Calculated properties

Q: What does DFT (r2SCAN) give for SrY$_{2}$Ag$_{2}$ (P4/mbm, #127)?
A: The unscreened plasma energy of free electrons is 2.38 eV, the least unscreened plasma energy over polarisations is 2.21 eV, the lowest plasmon is 10.68 eV, the plasmonic quality −ε1/ε2 at 633 nm is 0.75, the sunlight absorbed by an opaque piece is 37 % and the daylight through a 10 nm film is 45 %.

Q: What does DFT (r2SCAN) give for Ag$_{6}$ZnAl (P4/mmm, #123)?
A: The unscreened plasma energy of free electrons is 8.05 eV, the least unscreened plasma energy over polarisations is 7.90 eV, the plasmonic quality −ε1/ε2 at 633 nm is 1.7, the sunlight absorbed by an opaque piece is 16 %, the daylight through a 10 nm film is 37 % and the width of hyperbolic range is 0.00 eV.

Q: What does DFT (r2SCAN) give for MgGa$_{3}$ (Pm$\bar{3}$m, #221)?
A: The unscreened plasma energy of free electrons is 9.85 eV, the lowest plasmon is 13.69 eV, the plasmonic quality −ε1/ε2 at 633 nm is 2.6, the sunlight absorbed by an opaque piece is 11 %, the daylight through a 10 nm film is 12 % and the mean interband ε2 from 800 to 2500 nm is 96.

Q: What does DFT (r2SCAN) give for Fe$_{8}$Si (I4/mmm, #139)?
A: The unscreened plasma energy of free electrons is 5.18 eV, the least unscreened plasma energy over polarisations is 5.07 eV, the lowest plasmon is 18.96 eV, the plasmonic quality −ε1/ε2 at 633 nm is 0.22, the sunlight absorbed by an opaque piece is 36 % and the daylight through a 10 nm film is 24 %.

Task: estimate the DFT (r2SCAN) result for Mn$_{4}$FeRh$_{5}$ (P4/mmm, #123).
Answer: unscreened plasma energy of free electrons 4.78 eV, least unscreened plasma energy over polarisations 4.44 eV, lowest plasmon 8.91 eV, plasmonic quality −ε1/ε2 at 633 nm 0.06, sunlight absorbed by an opaque piece 40 % and daylight through a 10 nm film 21 %

Q: What does DFT (r2SCAN) give for ZrTi$_{3}$Sb$_{4}$ (R3, #146)?
A: The unscreened plasma energy of free electrons is 3.40 eV, the lowest plasmon is 17.51 eV, the sunlight absorbed by an opaque piece is 50 %, the daylight through a 10 nm film is 27 %, the width of hyperbolic range is 0.00 eV and the mean interband ε2 from 800 to 2500 nm is 24.

Task: estimate the DFT (r2SCAN) result for TiPdCuAl (F$\bar{4}$3m, #216).
Answer: unscreened plasma energy of free electrons 3.32 eV, lowest plasmon 15.61 eV, interband onset 0.43 eV, sunlight absorbed by an opaque piece 48 %, daylight through a 10 nm film 34 % and mean interband ε2 from 800 to 2500 nm 33

Q: What does DFT (r2SCAN) give for LiY$_{3}$Rh$_{2}$ (P$\bar{3}$m1, #164)?
A: The unscreened plasma energy of free electrons is 3.52 eV, the lowest plasmon is 11.09 eV, the plasmonic quality −ε1/ε2 at 633 nm is 0.26, the sunlight absorbed by an opaque piece is 45 %, the daylight through a 10 nm film is 38 % and the width of hyperbolic range is 0.00 eV.